Ho5CoSb2 (space group Pnma, No. 62) was studied in r²SCAN+rVV10, where its modulus of rigidity (G) equals 39.4 GPa, its elastic modulus (E) equals 98.9 GPa, its negative ratio of transverse to axial strain equals 0.26, its density equals 9.24 g cm⁻³, its K equals 67.0 GPa and its A^U equals 0.58.